Computed values

1. Ge3Y (space group Cmcm, no. 63): r2SCAN elastic compliance constant s11 at T = 0 K 8.82 1/TPa, elastic compliance constant s22 at T = 0 K 7.75 1/TPa, elastic compliance constant s33 at T = 0 K 7.40 1/TPa, elastic compliance constant s12 at T = 0 K -1.86 1/TPa, elastic compliance constant s13 at T = 0 K -2.21 1/TPa, elastic compliance constant s23 at T = 0 K -1.58 1/TPa
2. Al5Ni2Zr (space group I4/mmm, no. 139): r2SCAN S11 + S12 at 0 K 3.90 1/TPa, elastic compliance constant s13 at T = 0 K -1.30 1/TPa, elastic compliance constant s33 at T = 0 K 5.19 1/TPa